Formula & Symmetry & Functional & VB1–VB2 splitting [eV] \\
\hline
CsS$_{2}$O$_{4}$ & P2$_{1}$/c, #14 & DFT-r2SCAN & 0.00 \\
Ca(AsF$_{6}$)$_{2}$ & P$\bar{4}$m2, #115 & r2SCAN+rVV10 & 0.00 \\